Computed values

| compound | symmetry | method | result |
|---|---|---|---|
| FeCu3 | I4/mmm | DFT (PBEsol) | elastic stiffness coefficient c$_{12}$ 133.6 GPa; elastic stiffness coefficient c$_{13}$ 155.0 GPa; elastic stiffness coefficient c$_{33}$ 200.6 GPa; elastic stiffness coefficient c$_{44}$ 112.8 GPa; maximum spin magnetic moment on a single atom 2.686 μ_B; Poisson's ratio (Voigt–Reuss–Hill average) 0.332 |
| YMnRh$_2$ | P4/mmm | DFT (PBEsol) | elastic stiffness coefficient c$_{12}$ 91.88 GPa; elastic stiffness coefficient c$_{13}$ 128.5 GPa; elastic stiffness coefficient c$_{33}$ 182.8 GPa; elastic stiffness coefficient c$_{44}$ 72.81 GPa; maximum spin magnetic moment on a single atom 3.800 μ_B; magnetocrystalline anisotropy K per atom (K > 0 for an easy axis) -0.062 meV/atom |